DFT results

[TASK] Ca2ZnCdAs2 (space group P2/m): computed band gap = 1.47 eV
[r²SCAN] orthorhombic Y₂VRu₃ (space group Cmmm, orthorhombic): number of electrons in occupied 4d states per Y atom = 2.1, centre of gravity of the occupied Y 4d states with respect to the Fermi energy = -2.27 eV, number of electrons in occupied 3d states per V atom = 3.7, centre of gravity of the occupied V 3d states with respect to the Fermi energy = -2.41 eV, number of electrons in occupied 4d states per Ru atom = 7.4, centre of gravity of the occupied Ru 4d states with respect to the Fermi energy = -2.21 eV
[r2SCAN+rVV10] orthorhombic platinum silicide (100) covered by B2 PrMg(110), lattice match 3: ideal work of separation (W_sep) = 3.19 J m-2, d_min (film–substrate) = 2.59 angstrom, contact potential = -1.61 eV
[r²SCAN] BeCdGe2As4 (space group I-4): shear modulus = 42 GPa, modulus of elasticity in tension = 104 GPa
[r2SCAN+U+rVV10 shifted to the HSE06 gap] CsYMnBr6 (space group P312): refractive index at 589 nm (E ⊥ c) = 1.78, refractive index n in the crystallographic c direction at λ = 589 nm = 1.76
[PBEsol] rhombohedral BiInF₆ (space group R3̄, rhombohedral) (remark: without LO-TO splitting): highest optical phonon frequency at Γ = 552 cm^-1
[r²SCAN] monoclinic PZT 80/20 (space group Cm, monoclinic): C44 = 66.3 GPa, C55 = 67.2 GPa, C66 = 35.9 GPa, C15 = 4.5 GPa, C25 = 10.1 GPa, C35 = 19.3 GPa
[r2SCAN+rVV10] monoclinic Na₄ICl₃ (space group P2/c, monoclinic): average volume per atom = 24.4 Å3/atom
[r2SCAN+rVV10] Lu5Au2Te2 (space group Cmce): bandgap calculated with spin–orbit coupling (SOC) = 0.00 eV
[MACE-MPA-0 (machine-learned potential)] monoclinic In₆CN₂ (space group C2/m, monoclinic): formation enthalpy = 0.46 eV per atom
[r²SCAN] monoclinic LaPd₃Sn₂ (space group C2/m, monoclinic), 119Sn Mössbauer parameters: ⟨δ⟩ relative to CaSnO₃ or SnO₂ = 1.75 mm/s
[r2SCAN+rVV10 with dielectric-dependent hybrid r2SCAN band edges] I-42d CdSnP2(100) on F-43m CdS(100), fit 2 (remark: not checked against measurements): valence band offset (CdSnP₂ relative to CdS) = 1.58 eV, conduction band offset (CdSnP₂ relative to CdS) = 0.26 eV
[r2SCAN+rVV10] orthorhombic K₂CoSe₂ (space group Ibam, orthorhombic): band gap pressure coefficient = -19.6 meV/GPa, computed derivative of the band gap with respect to ln V = 0.53 eV, computed volume deformation potential of the minimum direct band gap = 0.60 eV, logarithmic volume derivative of the magnetic moment = 0.19, bulk modulus = 27.1 GPa
[PBEsol] tetragonal MnAu₂ (space group I4/mmm, tetragonal): magnetization M = 1.32 Bohr magnetons per atom [experimental value: saturation moment per atom 1.13 μB (tetragonal, in a saturating field, field-induced ferromagnetic state, fields up to 300 kOe, pulsed-field magnetization)]
[r²SCAN] monoclinic Ca₃HfZr₂N₆ (space group C2/m, monoclinic), temperature: 600 K: frequency below which phonons contribute 50% of κL = 96 cm^-1, frequency below which phonons contribute 90% of κL = 334 cm^-1
[PBEsol] trigonal cesium hexachlorotitanate (space group P3̄m1, trigonal): formation enthalpy = -1.92 eV per atom [experimental value: Cs2TiCl6 (Fm-3m): formation enthalpy -1797 kJ/mol]
[r2SCAN+D3(BJ)] rhombohedral COSe (space group R3m, rhombohedral), +4.5% biaxial strain parallel to (101̄0), zero out-of-plane strain (remark: doubtful): direction-averaged hole mass mh (harmonic mean) = 2.488 m0
[r²SCAN] monoclinic SrYb(CN₂)Br₂ (space group Cm, monoclinic): first-neighbor distance r(C–N) = 1.23 angstrom, first-neighbor distance r(Yb–N) = 2.48 angstrom, first-neighbor distance r(Sr–N) = 2.60 angstrom, first-neighbor distance r(Yb–Br) = 3.02 angstrom, first-neighbor distance r(Sr–Br) = 3.08 angstrom
[r²SCAN] cubic Ti₆Al₂O (space group Fm3̄m, cubic): λ at the reflectance dip = 610 nm, reflectance at the local minimum of the reflection spectrum = 46 %
[r2SCAN+rVV10] monoclinic hafnium oxide (101̄) covered by cubic cobalt disilicide (111) (remark: this method failed a lab check: work of separation): ideal work of separation (W_sep) = 1.43 J m-2
[r2SCAN+rVV10] tetragonal RbCaSb (space group P4/nmm, tetragonal): rms atomic displacement of rubidium per Cartesian direction at 298 K = 0.185 angstrom, rms atomic displacement of calcium per Cartesian direction at 298 K = 0.124 angstrom, rms atomic displacement of antimony per Cartesian direction at 298 K = 0.124 angstrom
[r²SCAN] orthorhombic La₂Mg₄CoRh (space group Amm2, orthorhombic): Curie temperature (Tc) = 193 K, magnetic ordering temperature in the mean-field approximation = 290 K, Curie–Weiss temperature = 290 K, energy span of the magnon dispersion = 160 meV
[HSE06] a-Si–N (42.9 at.% Si and 57.1 at.% N), W(Si) center, mean of the individual site values (remark: this method missed its lab check in oxides; a learned potential made the glass; often inside a band): vertical charge transition level above the VBM, charge +1 to +2 = 0.11 eV, vertical trap depth below the conduction band edge for q = +1 → +2 = 4.10 eV
[r2SCAN+rVV10] amorphous Si oxynitride with 14% N (remark: a learned potential made the glass; the cells have voids): density ρ = 2.37 g/cm³
[r2SCAN+rVV10] SrMg5Bi4 (space group P-3m1): magnetization M = 0.00 Bohr magnetons per atom
[r²SCAN] orthorhombic La₃Ir₃Ga (space group Cmcm, orthorhombic): La 5d contribution to N(EF) in states per eV per La atom = 0.45, La 4f contribution to N(EF) in states per eV per La atom = 0.046, Ir 5d contribution to N(EF) in states per eV per Ir atom = 0.27, Ga 4s contribution to N(EF) in states per eV per Ga atom = 0.035, Ga 4p contribution to N(EF) in states per eV per Ga atom = 0.36
[LDA] hexagonal SrAg₅ (space group P6/mmm, hexagonal), in the unit cell of SrMg₅: softest optical mode frequency at q = 0 (negative if unstable) = 37.51 cm^-1
[r²SCAN] MgWO4 (space group C2/c): hole mass 14° off [101̄] = 2.1 m0, hole mass along the b-axis = 3.4 m0, hole mass 30° off [101] = 4.0 m0
[r2SCAN+U] AcCrMoO6 (space group P312): ΔE_hull = 38 meV per atom, density ρ = 6.32 g/cm³, heat of formation with spin-orbit effects included = -2.666 eV per atom
[r²SCAN] orthorhombic Nb₄GeC₂ (space group Cmcm, orthorhombic): Nb 4d contribution to N(EF) in states per eV per Nb atom = 0.57, Ge 4s contribution to N(EF) in states per eV per Ge atom = 0.010, Ge 4p contribution to N(EF) in states per eV per Ge atom = 0.090, C 2p contribution to N(EF) in states per eV per C atom = 0.079
[HSE06+D3] tetragonal HgSiSb₂ (space group I4̄2d, tetragonal): magnetization M = 0.00 Bohr magnetons per atom
[r²SCAN] Li4Ga3Si3O12Cl (space group P-43n): averaged Li self-IFC = 53 N/m, averaged Ga self-IFC = 412 N/m, averaged Si self-IFC = 755 N/m, averaged O self-IFC = 329 N/m, averaged Cl self-IFC = 31 N/m